- Nb4NiSi [P4/mcc]: DFT (r2SCAN) elastic shear modulus 110 GPa, elastic modulus 280 GPa
- MgNi4As2 [P4_2/mnm, no. 136]: DFT (r2SCAN) mean atomic volume 13 A^3/atom